DFT results

FeAg in P4/mmm by r2SCAN -> total magnetic moment per formula unit 3.00 μB
MgTiO(BO3) in P21/c by r2SCAN+U -> total magnetic moment per formula unit 0.00 μB
Sc₃Fe₇B₂ in P6₃/mmc by r2SCAN -> total magnetic moment per formula unit 12.73 μB
CsV₄S₈ in C2 by r2SCAN -> total magnetic moment per formula unit 0.00 μB
La₅AlTe₄ in I4/m by r2SCAN -> total magnetic moment per formula unit 0.00 μB
VOBr in Pmmn by r2SCAN+rVV10 -> total magnetic moment per formula unit 0.00 μB
CdCl2-type CoCl₂ in R-3m by r2SCAN (remark: other calculations of this phase find no net moment) -> total magnetic moment per formula unit 3.0 μB
LaAgCoGe₂ in I-4m2 by PBEsol (remark: another spin order may be lower) -> total magnetic moment per formula unit 1.32 μB
Co₂AlRh₃Se₂S₆ in R-3m by r2SCAN+rVV10 -> total magnetic moment per formula unit 0.00 μB
La2LuTiO6 in P21/c by r2SCAN -> total magnetic moment per formula unit 1.0 μB
Pa₂Mo₂O₁₁ in R-3m by r2SCAN+D4 -> total magnetic moment per formula unit 0.00 μB
SrScF₅ in P-1 by r2SCAN -> total magnetic moment per formula unit 0.00 μB
NbTe2IBr5 in P-1 by r2SCAN+rVV10 -> total magnetic moment per formula unit 0.00 μB
InSn₂(PO₄)₂F₅ in P2₁/c by r2SCAN -> total magnetic moment per formula unit 0.00 μB
TiV₂Si in P4₂/mmc by PBE -> total magnetic moment per formula unit 0.00 μB
YMn2PN in Cmcm by HSE06 (remark: other calculations of this phase find no net moment) -> total magnetic moment per formula unit 7.00 μB